In the lab, GaAs (F-43m) shows a defect level above the valence band of 0.028 eV (for Be, shallow acceptor). In the lab, GaAs (zincblende, F-43m) shows a defect level above the valence band of 0.028 eV (for Be, acceptor, Ga site). When substitutional Be on the Ga site in zincblende GaAs in F4̄3m is calculated with HSE06 hybrid DFT, the transition level above valence band (0/-1) is 0.03 eV and the transition level below conduction band (0/-1) is 1.32 eV.
We ran r²SCAN with HSE06 band edges on a Te vacancy in Be₅Te₃Se₂ in I4̄m2 (4f site at (0, 0.5, 0.64), at the chemical potential limit giving the lowest defect formation energy) and found that its formation energy with Fermi level at valence band top (charge +2) is 1.08 eV, its formation energy with Fermi level at valence band top (charge +1) is 2.22 eV, its formation energy with Fermi level at valence band top (charge 0) is 3.50 eV, its formation energy with Fermi level at valence band top (charge -1) is 5.91 eV, its formation energy with Fermi level at valence band top (charge -2) is 8.34 eV and its formation energy with Fermi level at valence band top (charge -3) is 11.88 eV.
We ran r²SCAN + spin-orbit coupling on Co₂Te₃ in R3̄c and found that its spin magnetisation is 0.22 T.
We ran r2SCAN meta-GGA on Pa₂Ru₆P in Fm3̄m and found that its absorption of a small sphere in water (400 to 700 nm) is 8.7 μm²/μm³ and its absorption of a small sphere in water (700 to 1350 nm) is 4.9 μm²/μm³.